MgNi2Ga (P4/mmm), (110) surface, 4.1 Å film / PBEsol+DMFT / electronic heat capacity coefficient γ 10.408 mJ/(mol K²)
NaCl-type AgI / GGA-PBEsol / mean linear thermal expansion coefficient at 300 K 31.06 10⁻⁶/K / mean Grüneisen parameter at 300 K 2.867 / heat capacity at constant pressure at 300 K 53.36 J/(mol K) / entropy at 298.15 K 110.26 J/(mol K) [expt.: AgI (II): standard entropy = 27.3 cal/(mol K) (298 K); AgI (phase not stated): linear thermal expansion coefficient = -2.5 10⁻⁶/K, heat capacity = 57 J/(mol K) (298 K)]